DFT results

SevenNet-l3i5 (machine-learned potential) gives rhombohedral AgLaSeTe [R-3m, #166] a unit cell volume (hexagonal axes, Z = 6) of 718.2 Å³.